DFT results

When glassy Ni85N15 is calculated with r2SCAN (remark: a learned potential made the glass; some cells are partly ordered; this method failed its lab check), the vibrational thermal conductivity at 300 K is 0.83 W/(m K).